DFT results

Ba2RhPt3Bi4 [No. 115]; r²SCAN+rVV10; ⟨q_Bader⟩(Ba) 1.31 e; ⟨q_Bader⟩(Rh) -0.58 e; ⟨q_Bader⟩(Pt) -1.02 e; ⟨q_Bader⟩(Bi) 0.26 e
Ba4PbZr2PoO12 [No. 146]; r²SCANh; magnetic moment per atom 0.00 μB per atom
MgNi2Ga [P4/mmm]; PET-OMat-S (machine-learned potential); cell volume per atom 12.9 Å³ per atom
WNi2 [No. 191]; HISS; lowest zone-center optical phonon frequency (negative if imaginary) 46.04 cm-1
Sc3WMn8 [No. 1]; r2SCAN (remark: metallic, and in good metals electrons carry most of the heat); B/G ratio 1.10; longitudinal wave speed c_L 4.96 km s⁻¹; shear wave velocity 3.18 km s⁻¹; Debye velocity 3.49 km s⁻¹; Debye temperature T_D 414 K; minimum lattice thermal conductivity 1.0 W/(m·K)
β-RbMnCl3·2H2O, (001) surface, top layer H, then Cl, from the bulk band edges; HSE06; surface electron affinity 0.85 eV
NaLiK2S2 [No. 5]; LDA; cell volume per atom 23.8 Å³ per atom
ScNi2Ge2Si [I4/mmm]; r2SCAN; EFG V_zz (Sc) 0.64 ×10²¹ V/m²; η_Q(Sc) 0.00; absolute value of the nuclear quadrupole coupling constant of scandium 3.38 MHz; maximum scandium nuclear quadrupole resonance (NQR) frequency 0.724 MHz; EFG V_zz (Ge) 10.7 ×10²¹ V/m²; η_Q(Ge) 0.09
Sc2Mg2CuAuZn2 [No. 115]; r2SCAN; ε″ (interband, 3 eV) 12; ε″ (interband, 5 eV) 7.8
Zr8VSn2 [No. 71]; r2SCAN; magnetic moment per atom 0.06 μB per atom
KNdW2O8 [C2/m]; r2SCAN (remark: 4f moments left out); magnetic moment per atom 0.00 μB per atom
BaCa2Sn4 [No. 71]; MACE-MPA-0 (machine-learned potential) (remark: without LO-TO splitting); top zone-centre optical mode 154 cm-1
Ag2CuAsO4 [No. 1], nickel at the copper position, defect formation energy minimized over growth conditions; r²SCAN with HSE06 band edges (remark: further charges may be stable); defect formation energy E^f for a mid-gap Fermi level 0.61 eV
defect chalcopyrite zinc aluminum selenide; r2SCAN (remark: signs depend on the cell's orientation); bare electronic contribution to r41 -1.84 pm/V; bare electronic contribution to r63 -1.84 pm/V; bare electronic contribution to r51 0.19 pm/V; bare electronic contribution to r13 0.19 pm/V
diamond (carbon), interstitial nitrogen; r²SCAN with HSE06 band edges; no-phonon line energy for hole trapping by the defect in charge state -1 4.06 eV; relaxation energy for hole capture in charge state -1 0.08 eV; mean phonon energy ħω for hole capture at q = -1 120 meV; lower bound on the Huang–Rhys factor S for hole capture in charge state -1 0.7; crossing-point barrier for nonradiative multiphonon hole capture by the center in charge state -1 47.04 eV; luminescence band maximum for radiative capture of a hole by the defect with charge -1 3.98 eV
Zr4MnCu [No. 123]; r2SCAN; E_f -0.06 eV per atom
ordered ZnSe0.8S0.2 [No. 160], holes; HSE06+SOC; maximum S²σ/τ at room temperature 3.8 ×10¹⁰ W/(m K² s); maximum S²σ/τ at 600 K 14 ×10¹⁰ W/(m K² s); maximum S²σ/τ at 900 K 31 ×10¹⁰ W/(m K² s)
Mg6Se5S [No. 12]; diffusion Monte Carlo on cohesion (with LDA's fixed nodes); atomisation energy per atom calculated with diffusion QMC 3.61 eV per atom
Sr2MnAlO5 [Ima2], at 600 K; r²SCAN+U; intragranular κ_lat along the a axis (grain size 100 nm) 1.2 W/(m·K); κ_L along b in a single 100 nm grain 1.7 W/(m·K); grain-interior phonon thermal conductivity parallel to c at 100 nm grain size 2.2 W/(m·K)
NaAcOCl2 [P4/nmm]; r2SCAN; Cl 3p orbital occupancy per atom 5.6; chlorine 3p band centre (filled states only, valence band top at zero) -1.67 eV
BaMgAuSn2 [I-4m2]; r2SCAN; PDOS(E_F) of barium 5d orbitals per eV per atom of Ba 0.28; PDOS(E_F) of gold 5d orbitals per eV per atom of Au 0.079; PDOS(E_F) of tin 5s orbitals per eV per atom of Sn 0.023; PDOS(E_F) of tin 5p orbitals per eV per atom of Sn 0.37
CrNbMoO6 [C2/c]; r²SCAN+U; T_ord (mean field) 108 K; paramagnetic Curie temperature θ_p 88 K
ordered Hf0.5Zr0.5O2 [No. 14], electron carriers; HSE06+SOC; thermoelectric power at 600 K and a carrier density of 1e+18 cm⁻³ -739 μV/K; thermoelectric power at 600 K and a carrier density of 1e+19 cm⁻³ -542 μV/K; thermoelectric power at 600 K and a carrier density of 1e+20 cm⁻³ -350 μV/K; thermoelectric power at 600 K and a carrier density of 1e+21 cm⁻³ -186 μV/K
La2CoAlO6 [R-3]; PBEsol; cell volume per atom 10.7 Å³ per atom